DFT results

formula	space group	theory	unit-cell volume [Å³]	number of formula units Z	volume per atom [Å³]
Cd1 Hg1 S1 Se1	P3m1, trigonal	PBEsol	107.5	1	26.88